{"formula": "(10-10)-oriented YCu3Ga2 surface", "sg": "P6_3/mmc", "case": "7.1 Å film", "xc": "DFT-LDA", "vacuum work function [eV]": 4.23}
{"formula": "(10-11)-oriented Mg2Rh3Sb2 surface", "sg": "R3m", "case": "top layer half a plane of Mg, then Sb", "xc": "r2SCAN meta-GGA", "vacuum work function [eV]": 3.81}
{"formula": "VP2 (vanadium diphosphide)", "sg": "C2/m", "case": "(20-1) surface plane, top layer P, then P and V", "xc": "r2SCAN meta-GGA", "vacuum work function [eV]": 5.00}
{"formula": "(100)-oriented V2WCr3 surface", "sg": "Cmmm", "case": "6.2 Å film", "xc": "HSE06 hybrid DFT", "vacuum work function [eV]": 4.91}
{"formula": "(001)-oriented LaRhSn2 surface", "sg": "Cmcm", "case": "top layer Sn, then LaRh2", "xc": "r2SCAN meta-GGA", "vacuum work function [eV]": 4.01}
{"formula": "(10-10)-oriented PtAl4Si surface", "sg": "R-3m", "case": "3.7 Å film", "xc": "optB88-vdW", "vacuum work function [eV]": 4.77}
{"formula": "(001)-oriented Co5Pt4 surface", "sg": "Cmcm", "xc": "r2SCAN meta-GGA", "vacuum work function [eV]": 5.00}
{"formula": "LaAg2Sn2", "sg": "I4/mmm", "case": "(100) surface, 4.5 Å film", "xc": "r2SCAN meta-GGA", "vacuum work function [eV]": 4.07}
{"formula": "(100)-oriented BaAuIn2Ge surface", "sg": "I4mm", "case": "7.0 Å film", "xc": "HSE06 hybrid DFT", "vacuum work function [eV]": 3.66}
{"formula": "RuCuZn2", "sg": "Cmcm", "case": "(130) surface", "xc": "r2SCAN meta-GGA", "vacuum work function [eV]": 4.66}
{"formula": "(101)-oriented MnCoB3 surface", "sg": "Cmcm", "xc": "r2SCAN meta-GGA", "vacuum work function [eV]": 4.90}
{"formula": "(10-12)-oriented Ca2Rh3In surface", "sg": "P6_3/mmc", "xc": "r2SCAN meta-GGA", "vacuum work function [eV]": 3.08}
{"formula": "TiFeIrIn", "sg": "F-43m", "case": "(111) surface, ending in half a plane of Fe over Ti", "xc": "r2SCAN meta-GGA", "vacuum work function [eV]": 3.86}
{"formula": "ZrTe2 (zirconium ditelluride)", "sg": "R-3m", "case": "(0001) surface plane", "xc": "r²SCAN+D4", "vacuum work function [eV]": 5.01}
{"formula": "(101)-oriented ScTiCu4Ga2 surface", "sg": "P4/mmm", "case": "top layer Cu, then 2 Ga", "xc": "r2SCAN meta-GGA", "vacuum work function [eV]": 4.28}
{"formula": "(100)-oriented Ta5Ru surface", "sg": "C2/m", "case": "19.4 Å film", "xc": "DFT (PBEsol)", "vacuum work function [eV]": 4.11}